Computed values

[r²SCAN] BaCaRh2N2 [P-4m2]: principal component of the electric field gradient at the barium site = -14.6 ×10²¹ V/m², asymmetry parameter of the electric field gradient at Ba = 0.00, abs(CQ) for Ba = 83.1 MHz, highest nuclear quadrupole resonance frequency of barium = 41.5 MHz, principal component of the electric field gradient at the calcium site = -0.31 ×10²¹ V/m², asymmetry parameter of the electric field gradient at Ca = 0.00